Simulation summary

DFT-r2SCAN predicts that cubic Laves phase LaMg$_2$ has a volume of the conventional unit cell (24 atoms) of 679.4 Å³ and a volume per atom of 28.31 Å³. optB86b-vdW gives ZrCl [P-3m1] a cell volume of 87.76 Å³ and a number of formula units Z of 2.